Calculations on electron transport in AgHg2BSe4 [#82] with HSE06 + spin-orbit coupling yield a Seebeck coefficient at 300 K and a carrier concentration of 1e+18 cm⁻³ of -182 uV/K and a Seebeck coefficient at 300 K and a carrier concentration of 1e+19 cm⁻³ of -58 uV/K.
With HSE06 + spin-orbit coupling, we obtain for free holes in Ba2Lu2O5 [#46] a Seebeck coefficient at 300 K and a carrier concentration of 1e+18 cm⁻³ of 542 uV/K, a Seebeck coefficient at 300 K and a carrier concentration of 1e+19 cm⁻³ of 343 uV/K, a Seebeck coefficient at 300 K and a carrier concentration of 1e+20 cm⁻³ of 151 uV/K and a Seebeck coefficient at 300 K and a carrier concentration of 1e+21 cm⁻³ of 53 uV/K.
With HSE06 + spin-orbit coupling, we obtain for electron transport in BaGa2B2O7 [#63] a Seebeck coefficient at 300 K and a carrier concentration of 1e+18 cm⁻³ of -387 uV/K, a Seebeck coefficient at 300 K and a carrier concentration of 1e+19 cm⁻³ of -198 uV/K and a Seebeck coefficient at 300 K and a carrier concentration of 1e+20 cm⁻³ of -60 uV/K.
Calculations on holes in SrYAgTe2Se [Cmcm] with r²SCAN + spin-orbit coupling (remark: The undoped crystal's own electrons and holes change the coefficient by 10 μV/K or more up to 10¹⁸ per cm³ at 900 K, and the second set's often at heavier doping and lower temperature too. Those values hang on the gap, and on giving electrons and holes the same relaxation time. r2SCAN usually makes a gap too narrow. HSE06 gives these bands a gap of 1.37 eV) yield a Seebeck coefficient at 300 K and a carrier concentration of 1e+18 cm⁻³ of 413 uV/K, a Seebeck coefficient at 300 K and a carrier concentration of 1e+19 cm⁻³ of 230 uV/K, a Seebeck coefficient at 300 K and a carrier concentration of 1e+20 cm⁻³ of 104 uV/K and a Seebeck coefficient at 300 K and a carrier concentration of 1e+21 cm⁻³ of 26 uV/K.